| Crystal | Space group | Theory | Volume [Å³/atom] |
|---|---|---|---|
| monoclinic CrV2Te4 | No. 12 | r2SCAN meta-GGA | 24.6 |
| tetragonal Sc2TiAlO | No. 123 | r2SCAN meta-GGA | 15.9 |